According to PBE, In-site Sb in LaIn3 (Pm-3m) (16.7% Sb) has an average distance from the impurity site to the 12 nearest atoms of 3.399 Å and a volumetric strain based on volume per atom of 0.609 %.